nickel(111)/carbon(110) (diamond structure) / r2SCAN+rVV10 (remark: this method failed its lab check) / work of separation: 5.06 J/m² / work of adhesion (at most twice the metal's surface energy): 4.94 J/m² / contact angle: 0 degrees [measured: Ni on C (graphite): work of adhesion = 2.63 J/m² (1823 K, liquid metal, contact angle)]
Im-3m Nb(110) on P4/mmm MnGa(001) / r2SCAN+rVV10 / work of separation: 4.35 J/m² / shortest distance across: 2.70 Å
cubic iridium(100)/orthorhombic zirconium digermanide (010) / r2SCAN+rVV10 / work of separation: 5.56 J/m² / shortest distance across: 2.51 Å / contact potential: 1.42 eV
stannite-type silver zinc tin sulfide (001)/monoclinic Bi2Se3O10(100) / r2SCAN+rVV10 / work of separation: 0.28 J/m² / shortest distance across: 2.49 Å / interface dipole: -0.39 eV
cubic indium antimonide (110)/rhombohedral barium titanate (11-20) / r2SCAN+rVV10 / work of separation: 0.603 J/m² / shortest distance across: 2.13 Å / interface dipole: 0.717 eV
hexagonal LaCu2(10-11)/tetragonal SrNb4O6(001) / r2SCAN+rVV10 / work of separation: 1.81 J/m² / shortest distance across: 2.43 Å / contact potential: 0.19 eV
fcc cobalt(111)/fcc copper(111), fit 4 / r2SCAN+rVV10 / work of separation: 3.67 J/m² / shortest distance across: 2.32 Å / contact potential: 0.157 eV
cubic ruthenium aluminide (100)/monoclinic boron carbide (010) / r2SCAN+rVV10 (remark: this method failed a lab check: work of separation) / work of separation: 5.69 J/m²
cubic TmMg(100)/cubic SiGe(110) / r2SCAN+rVV10 (remark: this method failed a lab check: work of separation) / work of separation: 3.00 J/m²
Cu(111) on TaN-ended Ta2N(10−11) (ε-Fe2N structure) / r2SCAN+rVV10 / work of separation: 2.57 J/m² / work of adhesion (at most twice the metal's surface energy): 2.57 J/m² / contact angle: 67.4 degrees / spacing: 1.98 Å
chalcopyrite copper aluminum ditelluride (103)/rhombohedral nickel bromide (0001), fit 2 / r2SCAN+rVV10 / work of separation: 0.152 J/m² / shortest distance across: 3.65 Å / interface dipole: -0.0762 eV
rhombohedral MgAl2Se4(0001)/orthorhombic ScAlN2(110) [wurtzite (10-10)], fit 2 / r2SCAN+rVV10 / work of separation: 0.422 J/m² / shortest distance across: 3.13 Å / interface dipole: -0.0122 eV